DFT results

Within DFT-r2SCAN, BaY2PdO5 (#127) is found to have a calculated band gap of 2.52 eV. Within DFT-HSE06, Gd3GaO6 (#36) is found to have a calculated band gap of 5.26 eV. Sr7Sc6ZrO18 (#148) was studied in DFT-HSE06, where its calculated band gap equals 4.81 eV. La2Y2GePTe2 (#10) was studied in AM05, where its calculated band gap equals 0.00 eV. Within r²SCAN+D3(BJ)-ATM, InGa2Al3As6 (#156) is found to have a calculated band gap of 1.00 eV. Within HISS, ordered InSb0.75P0.25 (#8) is found to have a calculated band gap of 0.39 eV. CsNa2BO3 (#59) was studied in DFT-HSE06, where its calculated band gap equals 5.20 eV. Within DFT-HSE06, AlC2N (#160) is found to have a calculated band gap of 3.15 eV. Within DFT-HSE06, Sr6N2Po3 (#139) is found to have a calculated band gap of 1.28 eV. VPb2I6 (#12) was studied in LC-ωPBE, where its calculated band gap equals 6.84 eV. Tb2CdGe2 (#127) was studied in DFT-HSE06 (remark: 4f levels left out), where its calculated band gap equals 0.00 eV. NiRhF6 (#148) was studied in DFT-r2SCAN, where its calculated band gap equals 0.27 eV. Hf5Cd3 (#123) was studied in DFT-PBEsol, where its calculated band gap equals 0.00 eV. Within r²SCAN+rVV10, Na3TlCl6 (#163) is found to have a calculated band gap of 2.99 eV. ordered MgTe0.75S0.25 (#38) was studied in M08-SO, where its calculated band gap equals 3.84 eV. Within DFT-HSE06, the (11-20) surface of CsTlZn2Sb2 (#164) (d_slab = 11.3 Å) is found to have a calculated band gap of 0.98 eV.